First-principles data

Compound  Symmetry  Theory  Result
K3 La1 Te6 Th2  C2/m, #12  r2SCAN+rVV10  Bader partial charge averaged over K sites 0.78 e; Bader partial charge averaged over La sites 1.62 e; Bader partial charge averaged over Th sites 1.91 e; Bader partial charge averaged over Te sites -1.30 e
ScRuIrSn  F-43m  HSE06 hybrid DFT  bandgap calculated with spin–orbit coupling (SOC) 0.00 eV